β-Ga2O3, Cr-on-Ga substitution (Cr_Ga), site multiplicity 4, Wyckoff letter i, coordinates 0.34, 0, 0.19
functional: HSE06 hybrid DFT
ε(+/0) − E_v: 1.22 eV
E_c − ε(+/0): 2.99 eV

Na8Si7O18 (space group R-3m), missing O atom (v_O), 18h site at (0.08, 0.92, 0.09)
functional: HSE06 hybrid DFT
remark: The perfect crystal gains by a distortion that a defect or a carrier set off in another calculation, so it is probably unstable at 0 K, and these numbers are for the undistorted form
ε(2+/+) − E_v: 2.48 eV
E_c − ε(2+/+): 4.02 eV
ε(+/0) − E_v: 3.39 eV
E_c − ε(+/0): 3.11 eV
ε(0/-) − E_v: 6.50 eV
E_c − ε(0/-): 0.00 eV

Sr3Ga4O9 (space group P-1), O vacancy, site 2i at 0.3 0.64 0.91
functional: HSE06 hybrid DFT
remark: further charges may be stable
ε(2+/0) − E_v: 2.61 eV
E_c − ε(2+/0): 2.08 eV

tetragonal LaOF, N-on-O substitution (N_O)
functional: r2SCAN with HSE06 band edges
ε(0/-) − E_v: 2.19 eV
E_c − ε(0/-): 4.17 eV

BaTi5O11 (barium titanium oxide) (space group P2_1/c), F-on-O substitution (F_O), site multiplicity 4, Wyckoff letter e, coordinates 0.21 0.57 0.67
functional: r2SCAN with HSE06 band edges
remark: further charges may be stable
ε(+/0) − E_v: 3.67 eV
E_c − ε(+/0): 0.61 eV

ZrOTe (space group P4/nmm), F-on-O substitution (F_O)
functional: HSE06 hybrid DFT
remark: further charges may be stable
ε(+/0) − E_v: 1.25 eV
E_c − ε(+/0): 0.04 eV

Ca5Ga2As6 (calcium gallium arsenide) (space group Pbam), Si-on-As substitution (Si_As), 4h site at (0.02, 0.41, 0.5)
functional: r2SCAN with HSE06 band edges
remark: further charges may be stable
ε(0/-) − E_v: 0.47 eV
E_c − ε(0/-): 0.23 eV

amorphous AlO (atomic ratio Al:O = 40:60), Mg in an interstitial position (Mg_i), mean of the individual site values
functional: r2SCAN meta-GGA
remark: the same calculation in HSE06 failed its lab check; a learned potential made the glass
ε(2+/+) − E_v: 3.95 eV
ε(+/0) − E_v: 3.25 eV
ε(2+/0) − E_v: 3.60 eV

BaSr4Au2O8 (barium strontium gold oxide) (space group I4/mmm), missing Au atom (v_Au)
functional: HSE06 hybrid DFT
remark: further charges may be stable
ε(3+/2+) − E_v: 0.27 eV
E_c − ε(3+/2+): 2.75 eV
ε(-/3-) − E_v: 1.95 eV
E_c − ε(-/3-): 1.07 eV

Mg3SeS2 (space group Immm), interstitial Se
functional: HSE06 hybrid DFT
remark: further charges may be stable
ε(2+/0) − E_v: 0.39 eV
E_c − ε(2+/0): 2.83 eV

delafossite CuInO2, In on the Cu site (In_Cu)
functional: r2SCAN with HSE06 band edges
remark: further charges may be stable
ε(2+/+) − E_v: 0.50 eV
E_c − ε(2+/+): 1.19 eV
ε(+/0) − E_v: 1.18 eV
E_c − ε(+/0): 0.51 eV

half-Heusler TiPtGe (space group F-43m), As-on-Ge substitution (As_Ge)
functional: HSE06 hybrid DFT
remark: further charges may be stable
ε(+/0) − E_v: 1.40 eV
E_c − ε(+/0): 0.23 eV

Ba2OSe (space group Pmn2_1), La-on-Ba substitution (La_Ba), Wyckoff site 2a, x = 0, y = 0.07, z = 0
functional: HSE06 hybrid DFT
ε(+/0) − E_v: 2.88 eV
E_c − ε(+/0): 0.02 eV

Ag2AlBS4 (space group I-4), Be-on-B substitution (Be_B)
functional: r2SCAN with HSE06 band edges
ε(0/-) − E_v: 0.18 eV
E_c − ε(0/-): 3.05 eV

SrMgNiH4 (space group P213), H vacancy, site 4a at 0.93 0.93 0.93
functional: r2SCAN with HSE06 band edges
remark: further charges may be stable
ε(+/0) − E_v: 1.25 eV
E_c − ε(+/0): 1.55 eV
ε(0/-) − E_v: 2.06 eV
E_c − ε(0/-): 0.74 eV

NbRhGe (space group F-43m), As on Ge's site
functional: DD-RSH-CAM
remark: further charges may be stable
ε(+/0) − E_v: 1.06 eV
E_c − ε(+/0): 0.00 eV

amorphous LaSiO (atomic ratio La:Si:O = 18.2:18.2:63.6), C in an interstitial position (C_i), mean of the individual site values
functional: HSE06 hybrid DFT
remark: this method failed its lab check; a learned potential made the glass
ε(0/-) − E_v: 3.51 eV
E_c − ε(0/-): 2.32 eV
ε(-/2-) − E_v: 3.85 eV
E_c − ε(-/2-): 1.98 eV
ε(2-/3-) − E_v: 4.65 eV
E_c − ε(2-/3-): 1.19 eV

LiNbO3-type MgTiO3 (space group R3c), Nb-on-Ti substitution (Nb_Ti)
functional: DD-RSH-CAM
ε(+/0) − E_v: 4.98 eV
E_c − ε(+/0): 1.48 eV

Cu3GaAl2Se6 (copper gallium aluminum selenide) (space group C2), Mg-on-Cu substitution (Mg_Cu), Wyckoff 4c, x = 0.17, y = 0.75, z = 0.83
functional: r2SCAN with HSE06 band edges
ε(+/0) − E_v: 1.89 eV
E_c − ε(+/0): 0.02 eV

Zn3BeS4 (zinc beryllium sulfide) (space group I-42m), native S interstitial (S_i)
functional: HSE06 hybrid DFT
ε(2+/+) − E_v: 0.20 eV
E_c − ε(2+/+): 3.80 eV
ε(+/0) − E_v: 0.61 eV
E_c − ε(+/0): 3.39 eV
ε(0/2-) − E_v: 3.46 eV
E_c − ε(0/2-): 0.54 eV

ferroelectric orthorhombic HfO2, Bi-on-Hf substitution (Bi_Hf)
functional: HSE06 hybrid DFT
remark: further charges may be stable
ε(+/-) − E_v: 1.84 eV
E_c − ε(+/-): 4.24 eV

ordered InAs0.5P0.5 (space group I-42d), missing In atom (v_In)
functional: r2SCAN+rVV10 with HSE06 band edges
remark: further charges may be stable
ε(+/3-) − E_v: 0.75 eV
E_c − ε(+/3-): 0.15 eV

YBO2Se (space group Cmc21), interstitial H
functional: HSE06 hybrid DFT
ε(+/-) − E_v: 1.32 eV
E_c − ε(+/-): 1.96 eV

beta-K2CO3 (space group C2/c), Na-on-K substitution (Na_K), Wyckoff site 4a, x = 0, y = 0, z = 0
functional: r2SCAN with HSE06 band edges
ε(+/0) − E_v: 1.14 eV
E_c − ε(+/0): 4.66 eV

Ba7Zr(BO3)6 (space group R-3), missing B atom (v_B)
functional: HSE06 hybrid DFT
ε(-/3-) − E_v: 3.00 eV
E_c − ε(-/3-): 2.74 eV

Cu2WO4 (copper tungsten oxide) (space group P-1), native Cu interstitial (Cu_i)
functional: r2SCAN with HSE06 band edges
ε(+/0) − E_v: 1.59 eV
E_c − ε(+/0): 0.75 eV

cubic Ag2O (space group Pn-3m), Sr-on-Ag substitution (Sr_Ag)
functional: r2SCAN with HSE06 band edges
remark: further charges may be stable
ε(+/0) − E_v: 0.99 eV
E_c − ε(+/0): 0.15 eV

weberite-type Ca2Sb2O7, La-on-Ca substitution (La_Ca), Wyckoff 4c, x = 0.25, y = 0.25, z = 0.25
functional: HSE06 hybrid DFT
ε(+/0) − E_v: 3.76 eV
E_c − ε(+/0): 0.02 eV

spinel Er2MgSe4, F-on-Se substitution (F_Se)
functional: r2SCAN+rVV10 with HSE06 band edges
remark: 4f levels left out
ε(+/0) − E_v: 2.15 eV
E_c − ε(+/0): 0.03 eV

CaZrV2O8 (space group I-4m2), La on Ca's site
functional: r2SCAN with HSE06 band edges
remark: further charges may be stable
ε(+/0) − E_v: 3.52 eV
E_c − ε(+/0): 0.46 eV

SrCa8As6 (space group R-3), interstitial As
functional: HSE06 hybrid DFT
remark: further charges may be stable
ε(+/-) − E_v: 0.83 eV
E_c − ε(+/-): 1.22 eV
ε(-/3-) − E_v: 1.51 eV
E_c − ε(-/3-): 0.54 eV

SnGeS3 (space group P21/c), Sb on Sn's site
functional: HSE06 hybrid DFT
remark: further charges may be stable
ε(+/3-) − E_v: 1.46 eV
E_c − ε(+/3-): 0.71 eV